Calculated properties

U2Co2In (P4/mbm, No. 127), substitutional lanthanum on the uranium site, 1 in 12
functional: TM
remark: doubtful: it includes the strain energy of another functional's geometry
ΔE_sub: -0.18 eV

TiNi2Si3 (I4/mmm, No. 139), substitutional copper on the nickel site (5-fold site), 1 in 16
functional: r²SCAN
ΔE_sub: 1.54 eV

HP2-SiS2, substitutional lithium on the silicon site (site 2 of 3), 1 in 12
functional: PET-OMat-S (machine-learned potential)
ΔE_sub: 1.51 eV

Cd2ZnSe3 (P31m, No. 157), substitutional sulfur on the selenium site (next to 3 Cd and 1 Zn), 1 in 18
functional: r²SCAN
ΔE_sub: -0.21 eV

TiV3C2P2 (P3m1, No. 156), substitutional sulfur on the phosphorus site (next to 3 Ti and 3 V), 1 in 8
functional: TM
remark: doubtful: it includes the strain energy of another functional's geometry
ΔE_sub: -0.44 eV

Ba8AuN2 (P-1), P substituting for N, 1 in 6
functional: r²SCAN
remark: doubtful: the cells may differ in a second way, such as a distortion that only some of them made, so their differences needn't come from the stated change
ΔE_sub: -0.69 eV

Cu2CdSiS2Se2 (Fmm2, No. 42), substitutional iodine on the selenium site, 1 in 8
functional: GGA-PBEsol
ΔE_sub: 1.66 eV

AgGa2Se4 (I-4, No. 82), substitutional germanium on the gallium site (site 1 of 2), 1 in 10
functional: vdW-DF3-opt2
remark: doubtful: it includes the strain energy of another functional's geometry
ΔE_sub: 0.16 eV

Nb2WReSe8 (Pmm2, No. 25), substitutional indium on the rhenium site, 1 in 4
functional: r²SCAN
remark: doubtful: it includes the strain energy of another functional's geometry
ΔE_sub: -0.30 eV

In6NPAs4 (C2, No. 5), substitutional iron on the indium site (site 3 of 3), 1 in 24
functional: GGA-PBEsol
ΔE_sub: 1.37 eV

CsClF2 (R-3m, No. 166), substitutional iodine on the chlorine site, 1 in 8
functional: mBEEF
remark: doubtful: it includes the strain energy of another functional's geometry
ΔE_sub: -1.01 eV

Sc3InN4 (Pmmn), Ti substituting for Sc (site 2 of 3), 1 in 12
functional: r²SCAN
ΔE_sub: 0.97 eV

TlPO4 (Cmcm), Cd substituting for Tl, 1 in 6
functional: SevenNet-l3i5 (machine-learned potential)
ΔE_sub: -0.26 eV

ZrTaC2 (P3m1, No. 156), substitutional lead on the tantalum site (site 2 of 3), 1 in 9
functional: GGA-PBEsol
ΔE_sub: 7.80 eV

WMoS2Te2 (P2_1/m, No. 11), substitutional iodine on the sulfur site (next to 3 W), 1 in 8
functional: rev-vdW-DF2
remark: doubtful: it includes the strain energy of another functional's geometry
ΔE_sub: 0.85 eV

TaSn3S8 (P2/m), Se substituting for S (site 1 of 4), 1 in 16
functional: optB88-vdW
remark: doubtful: it includes the strain energy of another functional's geometry
ΔE_sub: 0.30 eV

GeP, substitutional selenium on the phosphorus site in a sheet, 1 in 24
functional: GGA-PBEsol
ΔE_sub: 0.39 eV

BaSr3Ti4O12 (P4/mmm), K substituting for Sr (site 1 of 2), 1 in 6
functional: r²SCAN
ΔE_sub: 4.82 eV

MgIn9Ga2 (P4/mmm, No. 123), substitutional zinc on the gallium site, 1 in 4
functional: GGA-PBEsol
ΔE_sub: 0.27 eV

L12 Ni3Ge (Pm-3m, No. 221), substitutional indium on the germanium site, 1 in 8
functional: DFT-LDA
remark: doubtful: it includes the strain energy of another functional's geometry
ΔE_sub: 1.04 eV

Ca3Ag3Ga (P-1, No. 2), substitutional mercury on the gallium site, 1 in 4
functional: TM
remark: doubtful: it includes the strain energy of another functional's geometry
ΔE_sub: 0.08 eV

Ag2TlAlS4 (I-4), Zn substituting for Ag (site 1 of 2), 1 in 8
functional: MACE-MPA-0 (machine-learned potential)
ΔE_sub: -1.02 eV

AlN (Fm-3m), Fe substituting for Al, 1 in 16
functional: r²SCAN
ΔE_sub: 3.82 eV

CrPd3Au2 (P2/m, No. 10), substitutional iron on the chromium site, 1 in 4
functional: optPBE-vdW
remark: doubtful: it includes the strain energy of another functional's geometry
ΔE_sub: 0.22 eV